Formula & Symmetry & Case & Functional & Remark & Result \\
\hline
RbEu2I5 & P21/c & - & r²SCAN+rVV10 & - & avg. Bader vol. (Rb) 29.3 Å^3; avg. Bader vol. (Eu) 22.3 Å^3; avg. Bader vol. (I) 48.0 Å^3 \\
Rb3TaSeTe3 & R3m & on the lattice of K3TaSeTe3 & DFT (PBEsol) & - & lowest Γ-point phonon frequency excluding acoustic modes (imaginary reported as negative) 36.94 cm-1; relative permittivity ε_r (electronic contribution, averaged over directions) 5.430; direction-averaged n(0) 2.330 \\
AgZr2S4 & Fd-3m & - & DFT (r2SCAN) & - & ε_2 at 0.5 eV excluding the intraband (Drude) term 4.7; ε_2 at 0.75 eV excluding the intraband (Drude) term 2.4; ε_2 at 1 eV excluding the intraband (Drude) term 2.9; ε_2 at 1.25 eV excluding the intraband (Drude) term 2.5; ε_2 at 1.5 eV excluding the intraband (Drude) term 0.74; ε_2 at 2 eV excluding the intraband (Drude) term 1.2 \\
Zr67W21Si12 amorphous alloy (at.%) & - & - & DFT (r2SCAN) & a learned potential made the glass; this method failed its lab check & combined electronic and vibrational thermal conductivity at 600 K 9.72 W m-1 K-1 \\
CuGa2AsS2 & I-4m2 & Ga_Cu center, growth conditions giving the lowest defect formation energy & r²SCAN with HSE06 band edges & - & E_form at the VBM (q = +2) -0.48 eV; E_form at the VBM (q = +1) 0.61 eV; E_form at the VBM (q = 0) 1.76 eV \\
Sr2Bi2Se5 & P-3m1 & at T = 300 K & r²SCAN+rVV10 & - & lattice contribution to the thermal conductivity 2.0 W m-1 K-1; κ_L (isotopically pure) 2.0 W m-1 K-1; κ_L at 100 nm grain size 1.5 W m-1 K-1; thermal diffusivity of the lattice 1.4 mm²/s; constant-volume volumetric heat capacity ρc_v 1.36 MJ/(m³ K); anharmonic phonon linewidth as a percentage of phonon frequency (weighted by heat capacity) 2.3 \\
Ca2Ni4GaSn3 & P-4m2 & - & DFT (r2SCAN) & - & EFG V_zz (Ca) 0.54 ×10²¹ V/m²; EFG asymmetry parameter η at the Ca site 0.21; absolute value of the nuclear quadrupole coupling constant of calcium 0.537 MHz; highest ν_NQR(Ca) 0.115 MHz; EFG V_zz (Ga) -1.90 ×10²¹ V/m²; EFG asymmetry parameter η at the Ga site 0.00 \\
CsHg2InBr4 & P1 & - & r²SCAN+rVV10 shifted to the HSE06 gap & - & refractive index in the long-wavelength limit 2.04; electronic dielectric constant 4.16; index of refraction n for 589 nm light 2.14; long-wavelength birefringence 0.084; birefringence Δn at 589 nm 0.129; V_d 12 \\
La4Rh2Br3 & R-3m & temperature: 300 & Boltzmann equation in r²SCAN+D4 & - & mode-averaged phonon linewidth normalized by frequency at room temperature in r2SCAN with van der Waals corrections 2.0 %; wave-like tunneling fraction of the lattice thermal conductivity at room temperature from the Boltzmann transport equation with r2SCAN 4.68 % \\
Ba4SrO5 & I4/m & - & r²SCAN+D4 & - & V/N 20.3 Å^3/atom \\
Ba2AgNpSe5 & Cmc21 & - & r²SCAN+rVV10 & - & E_form -1.61 eV/atom \\
MnFeCo2 & P4/nmm & - & DFT (r2SCAN) & - & ρ 8.06 g/cm^3; formation energy ΔE_cp relative to the most competing phases 39 meV/atom; energy of cohesion 4.52 eV/atom; density of states at the Fermi level 0.33 per eV per atom \\